Calculated properties

Pt2TeSSe2 [C2/m] / r2SCAN+D3(BJ) / average distance from S to its 3 nearest neighbors: 2.414 Å / average distance from Te to its 3 nearest neighbors: 2.672 Å